formula	symmetry	method	remark	result
trigonal NaLi$_2$LaP$_2$ (sodium lithium lanthanum phosphide)	P$\bar{3}$m1	r2SCAN meta-GGA	-	cell volume (Z = 1) 115.1 Å³
tetragonal KMnSb (potassium manganese antimonide)	P4/nmm	MACE-MPA-0 (machine-learned potential)	not the ground state	conventional cell volume (Z = 2) 182.4 Å³